{"formula": "YMgFe2O6", "sg": "P1", "xc": "r2SCAN+U", "energy above hull (E_hull) [meV/atom]": 83, "theoretical density [g/cm³]": 5.05}
{"formula": "zinc-blende GaN", "sg": "F-43m", "xc": "r2SCAN+D4", "ν_TO(Γ) [1/cm]": 554, "measured": "zone-centre TO phonon 554 cm⁻¹ (zincblende, Raman)"}
{"formula": "monoclinic Ba₂Ti₆O₁₁N₂", "sg": "Cm", "xc": "r²SCAN", "Ba 5p PDOS per atom integrated over occupied states": 5.9, "mean energy of the filled barium 5p states measured from the valence band edge [eV]": -11.01, "Ti 3d PDOS per atom integrated over occupied states": 2.0, "mean energy of the filled titanium 3d states measured from the valence band edge [eV]": -3.31, "O 2p PDOS per atom integrated over occupied states": 5.0, "mean energy of the filled oxygen 2p states measured from the valence band edge [eV]": -2.97}
{"formula": "orthorhombic BaMg₅Sn₂", "sg": "Immm", "xc": "r²SCAN", "electronic density of states N(E_F) with SO coupling [per eV per atom]": 0.23}
{"formula": "Mg2In5Bi4", "sg": "P2/m", "xc": "r2SCAN+rVV10", "average volume per atom [A^3/atom]": 28.0}
{"formula": "monoclinic Sr₂PdIn₂", "sg": "C2/m", "xc": "r²SCAN", "ε_1 at 633 nm": -7.8, "optical dielectric constant (imaginary part, 633 nm)": 14}
{"formula": "monoclinic Yb₂SnNbO₆", "sg": "C2/m", "xc": "r²SCAN", "average QTAIM atomic volume of Yb [Å^3]": 14.2, "average QTAIM atomic volume of Sn [Å^3]": 20.6, "average QTAIM atomic volume of Nb [Å^3]": 9.0, "average QTAIM atomic volume of O [Å^3]": 14.1}
{"formula": "(001)-oriented tetragonal TmBi₂O₄Br surface", "sg": "P4/mmm", "case": "a half layer of Br termination above Bi, from the bulk band edges", "xc": "HSE06", "remark": "4f levels left out", "surface IP [eV]": 7.34}
{"formula": "monoclinic C₁₆H₁₀CrO₆S", "sg": "P2₁/m", "xc": "r2SCAN+rVV10", "O 2p PDOS per atom integrated over occupied states": 4.3, "mean energy of the filled oxygen 2p states measured from the valence band edge [eV]": -6.20, "S 3p PDOS per atom integrated over occupied states": 3.8, "mean energy of the filled sulfur 3p states measured from the valence band edge [eV]": -3.24}
{"formula": "BaSrSnSe4", "sg": "Ama2", "case": "(110) surface, ending in Se over Se and Se", "xc": "r2SCAN+rVV10", "scalar surface stress ½ Tr f (positive if tensile) [N/m]": 0.5}
{"formula": "tetragonal CoPt₅Bi", "sg": "P4/mmm", "xc": "r²SCAN", "Co 3d PDOS per atom integrated over occupied states": 7.5, "band center ε_3d − E_F of occupied Co states [eV]": -2.96, "Pt 5d PDOS per atom integrated over occupied states": 9.0, "band center ε_5d − E_F of occupied Pt states [eV]": -3.36, "Bi 6s PDOS per atom integrated over occupied states": 1.8, "band center ε_6s − E_F of occupied Bi states [eV]": -11.47}
{"formula": "tetragonal YPd₂Ge₂", "sg": "I4/mmm", "xc": "PBEsol", "enthalpy of formation [eV atom⁻¹]": -0.85}